Calculated properties

Task: estimate the HSE result for an interstitial Ni atom in glassy NbO (atomic ratio Nb:O = 28.6:71.4) (remark: this method missed its lab check; a learned potential made the glass; often inside a band).
Answer: σ of the vertical level E − EV over sites, q = +2 → +3 0.11 eV

Q: What does r²SCAN+rVV10 give for the (101) surface plane of CNS2F5 (P-1)?
A: The surface energy is 0.10 J/m^2.

Task: estimate the r²SCAN+D4 result for HfTa2Te6 (C2/m) (remark: the magnetic order is undecided).
Answer: maximum magnetic moment on an individual atom 0.21 μB, μ_0M_s 0.03 T, abs(P(EF)) 2 % and energy of the lowest non-ferromagnetic order relative to the ferromagnetic state 0.0 meV per magnetic atom

Task: estimate the HSE06 with spin–orbit coupling result for holes in Cd4Te3S (Pmm2).
Answer: maximum S²σ/τ at 300 K 5.5 ×10¹⁰ W/(m K² s), maximum S²σ/τ at 600 K 14 ×10¹⁰ W/(m K² s) and maximum S²σ/τ at 900 K 23 ×10¹⁰ W/(m K² s)

Q: What does r²SCAN+U+rVV10 give for CuMnO2F2 (Cmmm)?
A: The dNN(Cu–O) is 1.86 angstrom, the dNN(Mn–O) is 1.86 angstrom and the dNN(Mn–F) is 1.95 angstrom.

Task: estimate the r²SCAN+rVV10 with HSE06 band edges result for Sr on Ag's site in Ag2HgSnSe4 (Pmn21) (in the growth that favours it most).
Answer: formation energy for EF in the middle of the band gap 0.78 eV

Task: estimate the GGA-PBEsol result for Zr2AgAl (P4/mmm) (+1% strain applied along the [110] axis).
Answer: V/N 18.9 Å3/atom

Q: What does rVV10 give for CaCdI4 (C2/m)?
A: The formation energy from the elements is -1.44 eV atom⁻¹.

Task: estimate the r²SCAN+rVV10 with HSE06 band edges result for Al on Sn's site in Cs2Sn(NH2)6 (P-3).
Answer: ZPL energy for electron capture by the 0 charge state 1.86 eV, reorganisation energy λ for electron capture by a centre of charge 0 1.09 eV, mean phonon energy of the q → q − 1 electron-capture transition with q = 0 62 meV, configuration-coordinate crossing-point barrier for electron capture by the 0 charge state 0.14 eV, peak emission energy Eem for electron capture at charge 0 (if radiative) 0.77 eV and emission FWHM at 300 K for electron capture in charge state 0 0.67 eV

Q: What does HSE give for a neutral In vacancy defect (site 1 of 3) in Ca2CoIn8 (P4/mmm) (vs. pure elements, 33 atoms/cell) (remark: doubtful: it includes the strain energy of another functional's geometry)?
A: The formation enthalpy is 0.80 eV.

Q: What does r²SCAN with spin–orbit coupling give for p-type transport in Ag3(SO4)F (P-43m) (remark: The undoped crystal's own electrons and holes change the coefficient by 10 μV/K or more up to 10¹⁸ per cm³ at 900 K, and the second set's often at heavier doping and lower temperature too. Those values hang on the gap, and on giving electrons and holes the same relaxation time. r2SCAN usually makes a gap too narrow. HSE06 gives these bands a gap of 2.55 eV)?
A: The 300 K Seebeck coefficient when doped to 1e+18 carriers per cubic centimeter is 643 uV/K, the 300 K Seebeck coefficient when doped to 1e+19 carriers per cubic centimeter is 445 uV/K, the 300 K Seebeck coefficient when doped to 1e+20 carriers per cubic centimeter is 253 uV/K and the 300 K Seebeck coefficient when doped to 1e+21 carriers per cubic centimeter is 109 uV/K.

Task: estimate the r²SCAN result for TaMoVCrC2 (P4mm) (uniaxial [110] strain of +2%, laterally clamped).
Answer: min. optical phonon freq. at Γ (imag. as negative) 139.2 1/cm

Task: estimate the Boltzmann equation in r²SCAN result for SmS2 (C2/m) (temperature: 300).
Answer: directionally averaged lattice contribution to the thermal conductivity at 300 K (DFT, r2SCAN) 7.3 W/(m K), minimum principal component of κph(300 K) from the BTE at the r²SCAN level 6.74 W/(m K), ratio of maximum to minimum directional lattice thermal conductivity at 300 K from the Boltzmann transport equation with the r2SCAN functional 1.25, r2SCAN Boltzmann-equation mean phonon linewidth relative to frequency at 300 K 1.12 % and wave-like tunneling fraction of the lattice thermal conductivity at 300 K from the Boltzmann transport equation with r2SCAN 1.27 %

Q: What does r²SCAN give for Zr2Ni2Pd (P4/mbm)?
A: The resistivity × MFP, worst axis is 19.2 ×10⁻¹⁶ Ω m².

Task: estimate the r²SCAN result for BaPdPt (Imma) (remark: metallic, and in good metals electrons carry most of the heat).
Answer: Pugh's ratio B/G 2.89, longitudinal sound velocity 3.55 km s⁻¹, transverse acoustic velocity 1.73 km s⁻¹, Debye sound velocity vD 1.94 km s⁻¹, Debye temperature 208 K and minimum lattice contribution to the thermal conductivity 0.51 W/(m K)

Task: estimate the r²SCAN+rVV10 result for amorphous Ga64In36 oxide (remark: a learned potential made the glass).
Answer: mass density 5.868 g/cm³, Young's modulus E 115.838 GPa, average cation coordination number 4.925, mean bond length 1.993 angstrom and formation energy per atom -1.928 eV atom⁻¹